Within r²SCAN, TaRh3Zn2 (Cmmm) is found to have a colour CIELAB (L*) of 75, a colour CIELAB (a*) of 1, a colour CIELAB (b*) of -2 and a colour CIELAB (C*) of 2.
VNi6Ge (P4/mmm, #123) was studied in r²SCAN, where its colour CIELAB (L*) equals 86, its colour CIELAB (a*) equals -1, its colour CIELAB (b*) equals 4 and its colour CIELAB (C*) equals 4.
Within r²SCAN, MgPt6Zn5 (Immm, #71) is found to have a colour CIELAB (L*) of 80, a colour CIELAB (a*) of 0.00, a colour CIELAB (b*) of 5 and a colour CIELAB (C*) of 5.
Hf4MoPd3 (P4/mmm) was studied in r²SCAN, where its colour CIELAB (L*) equals 78, its colour CIELAB (a*) equals -1, its colour CIELAB (b*) equals 17 and its colour CIELAB (C*) equals 17.